Simulation summary

## CaPt6B4 (P-3m1)
r²SCAN results
ΔE_hull: 84 meV per atom
atomisation energy per atom: 5.99 eV/atom
electronic DOS g(E_F): 0.28 per eV per atom
unrenormalised electronic heat capacity coefficient: 7.3 mJ/(mol K²)
crystal density: 12.23 g/cm^3
DFT+SOC formation energy: -0.420 eV/atom

## La2NiIrGe4 (Amm2)
r²SCAN results
ΔE_hull: 7 meV per atom
atomisation energy per atom: 5.24 eV/atom
electronic DOS g(E_F): 0.47 per eV per atom
unrenormalised electronic heat capacity coefficient: 8.80 mJ/(mol K²)
crystal density: 8.45 g/cm^3
DFT+SOC formation energy: -0.842 eV/atom